Computed values

Bi2 Pt1 Rh1 [#6] by r2SCAN => D(EF) 0.45 per eV per atom
Ag1 C2 Ga1 V4 [#187] by r2SCAN => compression modulus 176 GPa
Cd2HgCu2S5 [R3m] by HSE06 => E_form -0.31 eV atom⁻¹
Ac3 Np1 O7 [#63] by r2SCAN+U => energy above the convex hull 0.0 meV/atom, theoretical density 8.86 g/cc
Cu4 Gd4 Rb2 S9 [#12], (2 0 -1) face, S termination above S and Cu by r2SCAN => atom-projected moment m of the Gd atoms closest to the surface 6.94 μ_B
Br6 Ca1 Cd1 Sr1 [#163] by r2SCAN+rVV10 => EFG Vzz (Sr) 0.20 ×10²¹ V/m², strontium electric field gradient (EFG) asymmetry parameter 0.00, absolute value of the nuclear quadrupole coupling constant of strontium 1.51 MHz, max. NQR freq. (Sr) 0.251 MHz, EFG Vzz (Ca) 0.27 ×10²¹ V/m², calcium electric field gradient (EFG) asymmetry parameter 0.00
Ag1 Ca1 La1 Zn1 [#216] by r2SCAN => D(EF) 0.64 per eV per atom
C1 O1 Zr2 [#166], (10-11) face, O termination above Zr and, on the other side, Zr termination above C by r2SCAN => surface energy γ̄ (mean of top and bottom surfaces) 2.13 J m-2, mean surface stress (fxx + fyy)/2 (tension positive) 0.2 N/m
Fe1 La2 Li1 O6 [#148], uniaxially strained by -0.75% along [0001] by SevenNet-0 (machine-learned potential) (remark: not the ground state) => strain energy per atom 0.213 meV/atom, applied uniaxial stress (σ > 0 for tension) -0.814 GPa
scheelite-type HfGeO4, Nb replacing Hf by HSE06 => (0/+) CTL above the VBM 3.35 eV, (0/+) CTL below the CBM 2.90 eV, (−/0) CTL above the VBM 4.98 eV, (−/0) CTL below the CBM 1.26 eV
Au1 C1 Cl1 Se1 [#63], -1.5% equibiaxial strain in (010), other strain components zero by r2SCAN0 => calculated bandgap 3.78 eV
Be1 Ca3 N2 O1 [#123] by r2SCAN+SOC => spin splitting of the valence band 0.00 meV, valence-band spin-splitting coefficient α 0.00 eV Å, SOC-induced conduction-band spin splitting 0.00 meV, conduction-band spin-splitting constant α 0.00 eV Å
Cu1 In2 S3 Se1 [#1] by r2SCAN => second-order elastic constant C11 46.4 GPa, second-order elastic constant C12 35.5 GPa, second-order elastic constant C13 28.0 GPa, second-order elastic constant C22 40.3 GPa, second-order elastic constant C23 32.6 GPa, second-order elastic constant C33 52.5 GPa
MgMnF5 [P-1] by r2SCAN+U => Pugh ratio (K/G) 1.60, longitudinal wave velocity 5.81 km/s, sound velocity vT (shear mode) 3.39 km/s, vm 3.76 km/s, Debye temperature θD 483 K, minimal lattice thermal conductivity (k_min) 1.3 W/mK
Cs3 O4 Pt2 [#63] by r2SCAN => ΔE to next VB (same spin) 0.00 eV
Al1 C2 W2 Zr3 [#156] by SevenNet-0 (machine-learned potential) => E_form -0.30 eV atom⁻¹
Se4 Sn1 Y2 [#12] by r2SCAN+rVV10 shifted to the HSE06 gap => zero-frequency electronic refractive index 2.87, high-frequency relative permittivity 8.23, n at 589 nm 3.41, long-wavelength birefringence 0.169, birefringence at 589 nm 0.172, direct-transition absorption onset at α = 1 × 10⁴ cm⁻¹ 1.87 eV
DyNiBi [F-43m], Te on Bi's site by r2SCAN with HSE06 band edges (remark: 4f levels left out) => (0/+) CTL above the VBM 0.29 eV, (0/+) CTL below the CBM 0.02 eV
PtS [P42/mmc], +0.75% biaxial strain in the (001) plane by r2SCAN => a 3.523 Å, unit cell dimension c 6.075 Å, theoretical density 10.01 g/cc, mean nearest-neighbour (NN) spacing 2.326 Å, shortest bond length from S to its first coordination sphere 2.326 Å, maximum first-shell bond length around sulfur 2.326 Å [experiment: unstrained PtS (P42/mmc): density 10.04 g/cm³ (298 K); unstrained PtS (tetragonal, P42/mmc): a = 3.48, c = 6.11 Å (X-ray diffraction)]
Cr1 O3 [#40], (1 0 0) face, half a layer of CrO2 termination above O, from the bulk band edges by HSE06 => surface ionization potential 9.61 eV
La1 Se4 Si1 Tl1 [#11] by r2SCAN+rVV10 => E_form -1.23 eV atom⁻¹
Ag2 Al5 La1 [#71] by r2SCAN => shear modulus of elasticity 43.9 GPa, elastic modulus (E) 113 GPa, Poisson's ratio 0.28, theoretical density 5.20 g/cc, hydrostatic bulk modulus 86.7 GPa, universal elastic anisotropy (AU) 0.18
Mg1 N4 Sc1 Ta2 [#10] by r2SCAN => intraband plasma frequency 5.71 eV, r.m.s. Fermi speed 6.49 ×10⁵ m/s, ρ·λ 10.5 ×10⁻¹⁶ Ω m², ωp,min 3.99 eV, maximum plasma frequency 6.54 eV, electrical resistivity times electron mean free path (ρ·λ) for transport along the best axis 8.25 ×10⁻¹⁶ Ω m²
PdAg2 [P-3m1], on the lattice of PdZn2 by SevenNet-0 (machine-learned potential) => lowest zone-center optical phonon frequency (negative if imaginary) 102.9 cm⁻¹